First-principles data

Formula	Space group	System	Theory	Remark	Result
ScHfSn	P63/mmc	-	anisotropic Eliashberg theory in PBEsol	-	critical temperature within the anisotropic Migdal–Eliashberg formalism 3.6 K
monoclinic C4H14O8P2Zn	C2/c	-	r2SCAN+rVV10	-	occupation n_3d per Zn atom 9.9; occupied Zn 3d band centre relative to the VBM -3.51 eV; occupation n_1s per H atom 0.6; occupied H 1s band centre relative to the VBM -4.60 eV; occupation n_2p per C atom 3.3; occupied C 2p band centre relative to the VBM -3.24 eV
P-4m2 InGaSb2(001) [zincblende (100)] on Pnma MgB4(101)	-	-	r2SCAN+rVV10	-	shortest distance across the interface 2.14 angstrom
hexagonal CsSrSb	P6_3/mmc	-	DFT-LDA	-	lowest ω_opt(Γ) (< 0 if imaginary) 48.49 cm^-1
CsZnBiF6	P312	-0.5% biaxial strain in the (10-10) plane	G0W0+BSE	-	binding energy E_bind of the lowest momentum-direct exciton 1.800 eV; spectral position of the lowest-energy bright exciton 6.308 eV; RI at 589 nm (incl. excitons) 1.531
tetragonal Ba4Se3Br	I4/mmm	-	r2SCAN+rVV10	-	average Bader volume of Ba 29.1 Å^3; average Bader volume of Se 43.2 Å^3; average Bader volume of Br 38.5 Å^3
monoclinic Ta4CSe5	C2/m	-	r²SCAN	-	principal component of the electric field gradient at the carbon site -1.32 ×10²¹ V/m²; C-site field-gradient asymmetry parameter 0.40
triclinic C12H16Cl4N2O6Pt	P-1	at p = 8 GPa	rVV10	doubtful: the cell isn't fully relaxed; without LO-TO splitting	maximum zone-center phonon frequency (no LO-TO splitting) 3535 cm^-1